DFT results

According to r2SCAN+U, SrNiCoF6 (#163) has a vibrational entropy S_vib at T = 50 K of 19.8 J/(mol K), a vibrational entropy S_vib at T = 100 K of 66.6 J/(mol K), a vibrational entropy S_vib at T = 200 K of 159.3 J/(mol K), a vibrational entropy S_vib at T = 298 K of 232.2 J/(mol K), a vibrational entropy S_vib at T = 600 K of 378.0 J/(mol K) and a vibrational entropy S_vib at T = 1000 K of 489.6 J/(mol K).
At the DFT-PBEsol level, TaPt2 (#139) shows a lowest optical phonon frequency at Γ (imaginary shown as negative) of 112.2 cm⁻¹, an average linear CTE at 300 K of 8.275 ppm/K, an in-plane (⊥ c) coefficient of linear thermal expansion at 300 K of 8.587 ppm/K, an α_c at 300 K of 7.651 ppm/K, a Gruneisen gamma at 300 K of 2.691 and a heat capacity C_p at 300 K of 75.12 J/(mol K).
According to r2SCAN+U, Sr2FeO4 (I4/mmm) has an energy above the ground-state hull of 0.0 meV/atom, a Fermi-level density of states of 0.09 per eV per atom, a Sommerfeld constant without mass enhancement of 1.47 mJ/(mol K²) and a ρ of 5.30 g/cc.
According to DFT (r2SCAN), Na3Sc2PaSe6 (#12) has an energy above the ground-state hull of 23 meV/atom, an E_coh per atom of 4.46 eV per atom, a Fermi-level density of states of 0.51 per eV per atom, a Sommerfeld constant without mass enhancement of 14.4 mJ/(mol K²), a ρ of 4.94 g/cc and a formation energy per atom including spin-orbit coupling of -1.719 eV per atom.
At the DFT (r2SCAN) level, a-Cu15Ta79Ti6 (remark: a learned potential made the glass; some cells are partly ordered) shows a DOS(E_F) of 0.82 per eV per atom and an unrenormalized Sommerfeld coefficient γ of 2.3 ×10⁻⁴ k_B/K per atom.
According to DFT (r2SCAN), CaAu12In6 (#148) has an energy above the ground-state hull of 58 meV/atom, an E_coh per atom of 3.29 eV per atom, a Fermi-level density of states of 0.31 per eV per atom, a Sommerfeld constant without mass enhancement of 14.1 mJ/(mol K²), a ρ of 13.22 g/cc and a formation energy per atom including spin-orbit coupling of -0.261 eV per atom.
At the PBEsol+DMFT level, Be4RuGe (#216) shows a Sommerfeld constant of 1.650 mJ/(mol K²).
According to PET-OMat, harmonic, on a structure that the potential relaxed and DFT didn't, CrRuTe3 (#31) has an upper-to-lower edge frequency ratio of the lowest phonon band gap (machine-learning potential, 1 if no gap) of 1, an E_ZP (ML potential) of 26.1 meV/atom and a vibrational contribution to the entropy at T = 298 K (ML potential) of 186.0 J/(mol K).
At the DFT (r2SCAN) level, NbMn2Pt (#123) shows an energy above the ground-state hull of 75 meV/atom, an E_coh per atom of 5.04 eV per atom, a Fermi-level density of states of 0.36 per eV per atom, a Sommerfeld constant without mass enhancement of 3.36 mJ/(mol K²), a ρ of 11.02 g/cc and a formation energy per atom including spin-orbit coupling of -0.393 eV per atom.
According to r2SCAN+rVV10, amorphous Hf77Al12Ti11 oxide (remark: a learned potential made the glass) has a vibrational entropy at 300 K of 2.32 k_B per atom and a phonon zero-point energy of 70.9 meV/atom.
At the DFT (r2SCAN) level, cubic K2SiF6 (Fm-3m) shows an isochoric molar heat capacity at 50 K of 53.1 J/(mol K), an isochoric molar heat capacity at 100 K of 95.4 J/(mol K), an isochoric molar heat capacity at 200 K of 148.5 J/(mol K), an isochoric molar heat capacity at 298 K of 178.2 J/(mol K), an isochoric molar heat capacity at 600 K of 209.7 J/(mol K) and an isochoric molar heat capacity at 1000 K of 218.7 J/(mol K).
According to DFT (r2SCAN), Ce3Mn2N6 (#139) has an energy above the ground-state hull of 0.0 meV/atom, an E_coh per atom of 5.61 eV per atom, a Fermi-level density of states of 0.18 per eV per atom, a Sommerfeld constant without mass enhancement of 4.6 mJ/(mol K²) and a ρ of 7.49 g/cc.
According to DFT (r2SCAN), ordered Mg0.5Zn2.5Zr2 (#123) has an energy above the ground-state hull of 47 meV/atom, an E_coh per atom of 3.44 eV per atom, a Fermi-level density of states of 0.36 per eV per atom, a Sommerfeld constant without mass enhancement of 4.20 mJ/(mol K²) and a ρ of 6.54 g/cc.
According to PBEsol+DMFT, the (10-10) facet of LaNi2Ga (#194) (3.6 Å slab) has a Sommerfeld constant of 6.848 mJ/(mol K²).
At the DFT (r2SCAN) level, Zr2Fe3Si (#194) shows a vibrational entropy S_vib at T = 50 K of 6.6 J/(mol K), a vibrational entropy S_vib at T = 100 K of 37.2 J/(mol K), a vibrational entropy S_vib at T = 200 K of 106.8 J/(mol K), a vibrational entropy S_vib at T = 298 K of 158.4 J/(mol K), a vibrational entropy S_vib at T = 600 K of 257.4 J/(mol K) and a vibrational entropy S_vib at T = 1000 K of 333.0 J/(mol K).
According to DFT (r2SCAN), Y2Ir3Ga (P63/mmc) has an energy above the ground-state hull of 11 meV/atom, an E_coh per atom of 6.31 eV per atom, a Fermi-level density of states of 0.43 per eV per atom, a Sommerfeld constant without mass enhancement of 6.06 mJ/(mol K²), a ρ of 12.8 g/cc and a formation energy per atom including spin-orbit coupling of -0.891 eV per atom.
According to r2SCAN+rVV10, Sr2Ca4Sb3F2 (#139) has an energy above the ground-state hull of 57 meV/atom, an E_coh per atom of 4.08 eV per atom, a Fermi-level density of states of 0.45 per eV per atom, a Sommerfeld constant without mass enhancement of 11.7 mJ/(mol K²), a ρ of 4.17 g/cc and a formation energy per atom including spin-orbit coupling of -1.993 eV per atom.
At the PBEsol+DMFT level, the (10-10) facet of Y3NiGa3Sn2 (#189) (6.2 Å slab) shows a Sommerfeld constant of 11.889 mJ/(mol K²).
At the DFT (r2SCAN) level, TiRhIrPt (#47) shows an energy above the ground-state hull of 7 meV/atom, an E_coh per atom of 6.56 eV per atom, a Fermi-level density of states of 0.43 per eV per atom, a Sommerfeld constant without mass enhancement of 4.04 mJ/(mol K²), a ρ of 15.57 g/cc and a formation energy per atom including spin-orbit coupling of -0.824 eV per atom.
At the DFT (r2SCAN) level, Sc2MgPd (#123) shows an energy above the ground-state hull of 82 meV/atom, an E_coh per atom of 3.89 eV per atom, a Fermi-level density of states of 0.73 per eV per atom, a Sommerfeld constant without mass enhancement of 6.92 mJ/(mol K²) and a ρ of 4.63 g/cc.
At the r2SCAN+U level, K2CrCl5·H2O (#62) shows a vibrational entropy S_vib at T = 50 K of 47 J/(mol K), a vibrational entropy S_vib at T = 100 K of 125 J/(mol K), a vibrational entropy S_vib at T = 200 K of 246 J/(mol K), a vibrational entropy S_vib at T = 298 K of 331 J/(mol K), a vibrational entropy S_vib at T = 600 K of 495 J/(mol K) and a vibrational entropy S_vib at T = 1000 K of 623 J/(mol K).
At the DFT (r2SCAN) level, HfPd12Au6 (#148) shows an energy above the ground-state hull of 0.0 meV/atom, an E_coh per atom of 4.28 eV per atom, a Fermi-level density of states of 0.39 per eV per atom, a Sommerfeld constant without mass enhancement of 17.5 mJ/(mol K²), a ρ of 14.49 g/cc and a formation energy per atom including spin-orbit coupling of -0.285 eV per atom.
At the DFT (r2SCAN) level, Ca8In2Bi (#12) shows an energy above the ground-state hull of 59 meV/atom, an E_coh per atom of 2.64 eV per atom, a Fermi-level density of states of 0.55 per eV per atom, a Sommerfeld constant without mass enhancement of 14.2 mJ/(mol K²), a ρ of 3.37 g/cc and a formation energy per atom including spin-orbit coupling of -0.472 eV per atom.
At the DFT (r2SCAN) level, ZrTi2Te (#63) shows an energy above the ground-state hull of 4 meV/atom, an E_coh per atom of 4.85 eV per atom, a Fermi-level density of states of 0.59 per eV per atom, a Sommerfeld constant without mass enhancement of 5.56 mJ/(mol K²), a ρ of 6.57 g/cc and a formation energy per atom including spin-orbit coupling of -0.512 eV per atom.